DFT results

Mg2Ni5P3 [Cmc21] / r²SCAN / ω<sub>p</sub> 2.78 eV / rms electron group velocity at E<sub>F</sub> 2.65 ×10⁵ m/s / ρ<sub>0</sub> × λ 18.9 ×10⁻¹⁶ Ω m² / plasma frequency along the direction where it is lowest 1.70 eV / ω<sub>p</sub>,max 3.86 eV / resistivity scaling figure of merit ρλ for the best axis 10.5 ×10⁻¹⁶ Ω m²
V5Mo5Cr2 [C2/m] / r²SCAN / ω<sub>p</sub> 4.72 eV / rms electron group velocity at E<sub>F</sub> 4.30 ×10⁵ m/s / ρ<sub>0</sub> × λ 10.4 ×10⁻¹⁶ Ω m² / plasma frequency along the direction where it is lowest 4.14 eV / ω<sub>p</sub>,max 5.14 eV / resistivity scaling figure of merit ρλ for the best axis 9.21 ×10⁻¹⁶ Ω m²